Rh (space group Fm-3m) by SCAN => unit cell volume 53.94 Å³, number of atoms in the cell 4
AgBr6Cs2Y (space group Fm-3m) by PET-OMAD-S (machine-learned potential) => unit cell volume 1366 Å³, number of atoms in the cell 40
Al2As7Ga4In2Sb (space group Pm) by r2SCAN+rVV10 => unit cell volume (16 atoms) 393.1 Å³, volume per atom 24.57 Å³
ScNi (space group Pm-3m) by PBE+D3 => unit cell volume (Z = 1) 30.50 Å³, volume per atom 15.25 Å³
SnS2 (space group Pa-3) by SevenNet-0+D3(BJ) (machine-learned potential) => unit cell volume (12 atoms) 256.0 Å³
BiCl6Na (space group R-3m) by HSE06 hybrid DFT => unit cell volume (hexagonal axes) 825.6 Å³, number of atoms in the cell 24, volume per atom 34.40 Å³
GaHfPt2 (space group P63/mmc) by optB88-vdW => unit cell volume (8 atoms) 138.7 Å³, volume per atom 17.34 Å³
BaCo3O14P4 (space group P21/c) by r2SCAN+U => unit cell volume 532.0 Å³, number of formula units Z 2
Al3Co2Fe (space group P4/mmm) by DFT (PBEsol) => unit cell volume 67.90 Å³, number of atoms in the cell 6, volume per atom 11.32 Å³
MgSn2F6 (space group P21/c) by r2SCAN meta-GGA => unit cell volume (Z = 2) 343.1 Å³, volume per atom 19.06 Å³
Cr2MnSe4 (space group C2/m) by DFT (PBEsol) => unit cell volume (14 atoms) 260.3 Å³, volume per atom 18.59 Å³
In4SSn2Te (space group I-4) by OFR2 => unit cell volume 527.6 Å³, number of formula units Z 2
Al2LaLuO6 (space group P-3m1) by MACE-MPA-0+D3(BJ) (machine-learned potential) => unit cell volume 122.2 Å³, number of atoms in the cell 10
Au6Hf2Ru (space group C2/m) by r2SCAN meta-GGA => unit cell volume 315.1 Å³, number of formula units Z 2
O6Si2Sn (space group C2) by WC => unit cell volume 239.5 Å³, number of formula units Z 2
RbCdBiF6 (space group P312) by DFT-LDA => unit cell volume 172.7 Å³, number of atoms in the cell 9, volume per atom 19.19 Å³
Cl2I4K2Ti (space group C2/m) by r2SCAN meta-GGA => unit cell volume 645.4 Å³, number of formula units Z 2
Cl5Rb3V (space group P21/m) by r2SCAN+rVV10 => unit cell volume 496.8 Å³, number of formula units Z 2, volume per atom 27.60 Å³
AuCu (space group P213) by HSE12 => unit cell volume (8 atoms) 122.0 Å³, volume per atom 15.25 Å³
B6Sr (space group Pm-3m) by MS2 => unit cell volume (7 atoms) 72.95 Å³, volume per atom 10.42 Å³
AlGa3N4 (space group Pmm2) by PBE+D3(BJ) => unit cell volume (8 atoms) 100.8 Å³
CsZnBiBr6 (space group P312) by r2SCAN meta-GGA => unit cell volume 360.2 Å³, number of atoms in the cell 9
AlTi (space group Pmma) by DFT (PBEsol) => unit cell volume (Z = 2) 63.03 Å³
RbBrF2 (space group R-3m) by AM05 => unit cell volume (hexagonal axes, 12 atoms) 340.1 Å³, volume per atom 28.34 Å³
AgGaSe3Zn (space group I-42d) by HSE06 hybrid DFT => unit cell volume (48 atoms) 1172 Å³
Co3Ir2 (space group C2/m) by r2SCAN meta-GGA => unit cell volume (Z = 2) 125.0 Å³
AsKMg (space group P4/nmm) by r2SCAN meta-GGA => unit cell volume 160.0 Å³, number of formula units Z 2
Ru2Si (space group Pnma) by r2SCAN meta-GGA => unit cell volume 155.9 Å³, number of atoms in the cell 12
PbCd5S6 (space group R3) by PET-OMAD-S (machine-learned potential) => unit cell volume (hexagonal axes, Z = 3) 939.7 Å³, volume per atom 26.10 Å³
SrH2SnO2BrCl (space group Cm) by AM05 => unit cell volume (Z = 2) 294.9 Å³, volume per atom 18.43 Å³
BK3O3 (space group P-1) by DFT (PBE) => unit cell volume 270.1 Å³, number of atoms in the cell 14
Sc5Mg2Pd2Ag (space group P4/mbm) by r2SCAN meta-GGA => unit cell volume (Z = 2) 432.6 Å³